{"formula": "monoclinic SrSn2Te3", "sg": "C2/m", "xc": "DFT (PBEsol)", "mean atomic volume [Å³ per atom]": 33}
{"formula": "zinc-blende AlSb (110)/monoclinic Y2Si2O7 (110) interface", "xc": "r2SCAN+rVV10", "work of separation per unit area [J m-2]": 0.700, "shortest interatomic distance across the interface [Å]": 1.84, "interface dipole [eV]": 1.30}
{"formula": "monoclinic Pb2CuO2BrCl", "sg": "Cm", "xc": "r2SCAN+rVV10", "formation energy relative to the convex hull [meV per atom]": 27, "cohesive energy per atom [eV per atom]": 3.84, "crystallographic density Dx [g/cm^3]": 7.39, "E_form (SOC) [eV per atom]": -1.070}
{"formula": "trigonal Mg5ZnS2Te4", "sg": "P3m1", "case": "+2.4% biaxial strain parallel to (0001)", "xc": "PET-MAD-S 1.6 (machine-learned potential)", "mean atomic volume [Å³ per atom]": 30}
{"formula": "monoclinic CsTl2MoCl6", "sg": "P21/c", "xc": "r2SCAN+U+rVV10", "formation energy relative to the convex hull [meV per atom]": 31, "crystallographic density Dx [g/cm^3]": 4.62, "E_form (SOC) [eV per atom]": -1.427}
{"formula": "hexagonal ZrO", "case": "(10-11) slab", "xc": "DFT (r2SCAN)", "ΔE_ads of undissociated NH3 at the r²SCAN level [eV]": -1.25}
{"formula": "tetragonal Sr6NbO8", "sg": "I4/mmm", "case": "substitutional S impurity at the O site (6-fold site), 1 out of 16", "xc": "DFT (r2SCAN)", "length of lattice vector a [Å]": 7.272, "cell length c [Å]": 10.28, "mean dopant-site bond length (CN = 6) [Å]": 2.717, "change in average atomic volume [%]": 5.216}
{"formula": "rhombohedral Mo2GaC", "sg": "R3m", "xc": "DFT (PBEsol)", "C13 [GPa]": 164.8, "C33 [GPa]": 357.2, "C44 [GPa]": 145.2, "Poisson's ratio (Hill)": 0.262, "longitudinal wave velocity of the polycrystalline aggregate [km/s]": 6.537, "S-wave velocity of the polycrystalline material [km/s]": 3.712}
{"formula": "orthorhombic FrCuPuS3", "sg": "Cmcm", "xc": "r2SCAN+rVV10", "formation energy relative to the convex hull [meV per atom]": 0.0, "crystallographic density Dx [g/cm^3]": 6.54, "E_form (SOC) [eV per atom]": -1.510}
{"formula": "D022 VAl3", "case": "+0.5% biaxial strain parallel to (110)", "xc": "hybrid DFT (HSE06)", "remark": "without LO-TO splitting", "highest Γ-point phonon frequency [cm^-1]": 402}
{"formula": "tetragonal HgZnSeTe", "sg": "P-4m2", "xc": "r2SCAN0", "computed electronic band gap [eV]": 1.5}
{"formula": "rhombohedral Pb2NiPdO6", "sg": "R3", "xc": "r2SCAN+U", "maximum spin moment within an atomic sphere [μ_B]": 1.65}
{"formula": "monoclinic Mo4Si3Ge", "sg": "C2/m", "xc": "DFT (PBEsol)", "remark": "doubtful: it relaxed to a cell whose proportions differ from the given one's by over 8%", "lowest optical phonon frequency at Γ (imaginary shown as negative) [cm^-1]": 115.0}
{"formula": "monoclinic MoP4", "sg": "C2/c", "xc": "DFT (r2SCAN)", "second-order elastic constant C11 [GPa]": 321, "second-order elastic constant C12 [GPa]": 110, "second-order elastic constant C13 [GPa]": 47.2, "second-order elastic constant C22 [GPa]": 301, "second-order elastic constant C23 [GPa]": 38.9, "second-order elastic constant C33 [GPa]": 294}
{"formula": "orthorhombic La2AgInS5", "sg": "Cmc21", "xc": "DFT (r2SCAN)", "ε∞": 7.53, "ionic dielectric constant ε_ion": 14.8, "refractive index": 2.74, "n_max − n_min": 0.048, "reflectance R (hν < Eg)": 0.217, "high-frequency polarizability α∞ [Å³ per formula unit]": 33.4}
{"formula": "trigonal ZrNi2P2", "sg": "P-3m1", "xc": "DFT (r2SCAN)", "g(EF) [per eV per atom]": 0.55}
{"formula": "hexagonal CaIr2In9", "sg": "P6/mmm", "xc": "DFT (r2SCAN)", "maximum ρλ over the transport axes [×10⁻¹⁶ Ω m²]": 33.3}
{"formula": "triclinic SiSbTe2S", "sg": "P1", "xc": "HSEsol", "computed electronic band gap [eV]": 1.0}
{"formula": "Sr3Cu2Al9", "sg": "Immm", "xc": "DFT (r2SCAN)", "unscreened Drude ħω_p [eV]": 4.04, "smallest eigenvalue of the unscreened plasma frequency tensor [eV]": 3.52, "lowest bulk plasmon energy [eV]": 13.09, "plasmonic FOM (−Re ε/Im ε) at 633 nm": 0.18, "solar energy absorption of an opaque layer [%]": 38, "daylight transmittance of a 10 nm film [%]": 20}
{"formula": "monoclinic Rb2Tl2SnBr6", "sg": "C2/m", "xc": "r2SCAN+rVV10", "Vzz at the Rb nucleus [×10²¹ V/m²]": 1.94, "asymmetry parameter η of the Rb EFG tensor": 0.99, "Rb NQCC (absolute value) [MHz]": 6.26, "highest zero-field quadrupole resonance frequency of the Rb nuclei [MHz]": 3.61, "Vzz at the Tl nucleus [×10²¹ V/m²]": 2.07, "asymmetry parameter η of the Tl EFG tensor": 0.10}
{"formula": "beta-Ga2O3", "case": "substitutional Be impurity at the Ga site neighboring a substitutional Ti impurity at the Ga site", "xc": "hybrid DFT (HSE06)", "remark": "the host may rearrange around Be_Ga–Ti_Ga(+2)", "charge-state transition level (+2/+1) referenced to the VBM [eV]": 0.29, "charge-state transition level (+2/+1) under the CBM [eV]": 3.89}
{"formula": "monoclinic CsCaHgCl5", "sg": "C2/c", "xc": "r2SCAN+rVV10", "heat of formation [eV per atom]": -1.9}
{"formula": "tetragonal BaNi4Ga2", "sg": "P42/mnm", "xc": "DFT (r2SCAN)", "5d-projected local density of states at the Fermi level per eV per barium atom": 0.30, "3d-projected local density of states at the Fermi level per eV per nickel atom": 0.51, "4s-projected local density of states at the Fermi level per eV per gallium atom": 0.043, "4p-projected local density of states at the Fermi level per eV per gallium atom": 0.32}
{"formula": "monoclinic Mn3FeAsP3", "sg": "Pm", "xc": "DFT (r2SCAN)", "maximum spin moment within an atomic sphere [μ_B]": 2.52}